Computed values

## orthorhombic BaAg6O4 (Pnna)
r2SCAN meta-GGA results
u_rms(O) along a at 298 K: 0.150 Å
RMS atomic displacement (O, b axis, 298 K): 0.141 Å
u_rms,∥c(O, 298 K): 0.141 Å

## YPdCu4 (P-6m2)
r2SCAN meta-GGA results
electronic DOS at the Fermi energy: 0.53 per eV per atom

## triclinic Ti2F13 (P-1)
r²SCAN+rVV10 results
current spin polarization: -100 %

## C11H10O4 (P-1)
r²SCAN+rVV10 results
nearest-neighbour H–O distance: 1.02 Å
nearest-neighbour C–H distance: 1.08 Å
nearest-neighbour C–O distance: 1.23 Å
nearest-neighbour C–C distance: 1.34 Å

## Hg2Mg3S4Se (I-4m2)
GGA-PBEsol results
atomic volume: 24.3 Å³ per atom

## cubic TiRuIrIn (F-43m), p-type conduction
r²SCAN with spin–orbit coupling results
remark: The undoped crystal's own electrons and holes change the coefficient by 10 μV/K or more up to 10²⁰ per cm³ at 300 K, up to 10²⁰ at 600 K and up to 10²⁰ at 900 K, and the second set's often at heavier doping and lower temperature too. Those values, of which some even have their sign reversed, hang on the overlap, and on giving electrons and holes the same relaxation time. HSE06 gives these bands a gap of 0.26 eV
maximum PF/τ at 300 K: 3.9 ×10¹⁰ W/(m K² s)
maximum PF/τ at 600 K: 12 ×10¹⁰ W/(m K² s)
maximum PF/τ at 900 K: 21 ×10¹⁰ W/(m K² s)

## TeSe3O (P1), F on O's site, site 1a at 0.77 0.61 0.89
HSE06 hybrid DFT results
remark: further charges may be stable
(-/+) transition level above the valence band: 1.12 eV
(-/+) transition level below the conduction band: 0.72 eV

## rhombohedral Ag3MoO3F3 (R3)
r2SCAN meta-GGA results
maximum harvesting FOM (e_31,f)²/(ε_0ε_r): 1.3 GPa

## tetragonal La10Sn4N3 (I4/mmm)
r2SCAN meta-GGA results
interband contribution to ε_2 at 0.5 eV: 42
interband contribution to ε_2 at 0.75 eV: 23
interband contribution to ε_2 at 1 eV: 14
interband contribution to ε_2 at 1.25 eV: 12
interband contribution to ε_2 at 1.5 eV: 15
interband contribution to ε_2 at 2 eV: 14

## ZnAl4As4S (R3m)
GGA-PBEsol results
E_f: -0.50 eV atom⁻¹

## monoclinic Li4CrO5 (C2/c)
r2SCAN meta-GGA results
E_above_hull: 22 meV per atom
E_coh: 4.47 eV atom⁻¹
crystallographic density D_x: 2.82 g/cm^3

## hexagonal Zr3In3Al2 (P-62m)
r2SCAN meta-GGA results
free-carrier plasma energy without interband screening: 2.83 eV
smallest principal value of unscreened ħω_p: 1.39 eV
energy of the lowest plasmon mode: 14.61 eV
total solar absorptance of an opaque surface: 47 %
T_vis of a 10 nm film: 21 %
hyperbolic spectral bandwidth Δ(ħω): 0.00 eV

## triclinic MgAl2Te3Se (P1), CB electrons
r²SCAN with spin–orbit coupling results
Seebeck coefficient α for a doping density of 1e+18/cm³ at 900 K: -639 μV K⁻¹
Seebeck coefficient α for a doping density of 1e+19/cm³ at 900 K: -443 μV K⁻¹
Seebeck coefficient α for a doping density of 1e+20/cm³ at 900 K: -262 μV K⁻¹
Seebeck coefficient α for a doping density of 1e+21/cm³ at 900 K: -122 μV K⁻¹

## Sr2CdSe3 (Immm)
r2SCAN meta-GGA results
lowest zone-centre optic mode frequency (negative when imaginary): -56.90 cm-1
relative permittivity ε_r (electronic contribution, averaged over directions): 5.984
long-wavelength refractive index n_∞ averaged over polarisation directions: 2.446

## monoclinic C16H16BrNO5 (P2_1)
r²SCAN+rVV10 shifted to the HSE06 gap results
RI (long-wavelength limit): 1.75
ε_inf: 3.06
RI at 589 nm: 1.79
long-wavelength Δn: 0.149
optical anisotropy Δn (589 nm): 0.178
reciprocal dispersive power: 22

## spinel Tm2CdS4
HSE06 hybrid DFT results
remark: 4f levels left out
calculated minimum vertical gap between the valence and conduction bands: 2.14 eV
observed: optical gap = 2.4 eV (spinel, approximate, optical absorption)

## orthorhombic ZrNbCo (Fddd)
r2SCAN meta-GGA results
reflectivity at 450 nm: 57 %
reflectivity at 550 nm: 58 %
reflectivity at 633 nm: 60 %
reflectivity at 650 nm: 62 %

## monoclinic Co7Ge2 (C2/m), double counting: fixed, bands: r2scan, kelvin: 600
r²SCAN+DMFT at 600 K with a fixed double counting results
magnetic-ion contribution to the states at the poorer edge of the DMFT gap (0 if there is no gap or a wide band sets it): 0.00 %

## CuRuO3F (P-1)
r²SCAN+U results
E_above_hull: 81 meV per atom
crystallographic density D_x: 5.48 g/cm^3

## amorphous Fe25Hf75 alloy
r2SCAN meta-GGA results
remark: a learned potential made the glass
isochoric specific heat capacity from harmonic phonons at 100 K: 0.130 J g⁻¹ K⁻¹
isochoric specific heat capacity from harmonic phonons at 150 K: 0.149 J g⁻¹ K⁻¹
isochoric specific heat capacity from harmonic phonons at 200 K: 0.157 J g⁻¹ K⁻¹
isochoric specific heat capacity from harmonic phonons at 250 K: 0.161 J g⁻¹ K⁻¹
isochoric specific heat capacity from harmonic phonons at 300 K: 0.163 J g⁻¹ K⁻¹
isochoric specific heat capacity from harmonic phonons at 400 K: 0.165 J g⁻¹ K⁻¹

## orthorhombic Y3ONTe2 (Pnma)
r2SCAN meta-GGA results
average Bader charge of Y: 2.00 e
average Bader charge of O: -1.43 e
average Bader charge of N: -1.85 e
average Bader charge of Te: -1.36 e

## rhombohedral LuMgFeO4 (R3m)
r²SCAN+U results
atomic volume: 12.1 Å³ per atom

## monoclinic C6H4BrCu2N5 (Cc)
r²SCAN+rVV10 results
EFG tensor eigenvalue V_zz for Br: -8.69 ×10²¹ V/m²
(V_xx − V_yy)/V_zz at the Br site: 0.60
modulus of the bromine nuclear quadrupole coupling e²Qq/h: 64.9 MHz
position of the highest-frequency peak in the bromine NQR spectrum: 34.3 MHz

## Cr2Ta2O11 (R-3m)
r²SCAN+rVV10 results
atomic volume: 14.0 Å³ per atom